First-principles data

SnTi$_2$O$_6$ [No. 12]
functional: r²SCAN+U
unit cell volume: 183.2 Å³
number of atoms in the cell: 18
volume per atom: 10.18 Å³

Pd$_2$LaAs$_2$ [No. 139]
functional: DFT-LDA
unit cell volume: 185.5 Å³
number of formula units Z: 2

SnLiNaBr$_4$ [No. 74]
functional: r²SCAN+rVV10
cell volume (Z = 4): 823.8 Å³

SrKSb [No. 194]
functional: DFT (PBEsol)
volume of the conventional unit cell: 204.1 Å³
number of atoms in the cell: 6

BiAgSe$_2$ [No. 166]
functional: revTPSS
cell volume (hexagonal axes, Z = 3): 387.8 Å³
volume per atom: 32.32 Å³

TiSe$_2$ [No. 194]
functional: r²SCAN+D3(BJ)
unit-cell volume: 259.1 Å³
number of formula units Z: 4
volume per atom: 21.59 Å³

LuScSe2O6F2 [Pm]
functional: DFT (PBEsol)
cell volume (Z = 1): 180.1 Å³

CaO$_2$ [No. 205]
functional: r²SCAN+rVV10
unit cell volume: 156.8 Å³
number of atoms in the cell: 12
volume per atom: 13.07 Å³

Al$_4$Pt$_3$Co [No. 146]
functional: r²SCAN+rVV10
unit cell volume (hexagonal axes, 24 atoms): 331.6 Å³

Al$_2$CoZr$_3$Hf$_3$ [No. 189]
functional: r2SCAN meta-GGA
unit cell volume: 178.6 Å³
number of atoms in the cell: 9

K3Na2LiP18 [P1]
functional: r2SCAN meta-GGA
unit-cell volume (24 atoms): 616.8 Å³

In$_4$SbAs$_3$ [No. 215]
functional: r²SCAN+D3(BJ)-ATM
volume of the conventional unit cell: 238.1 Å³
number of formula units Z: 1
volume per atom: 29.77 Å³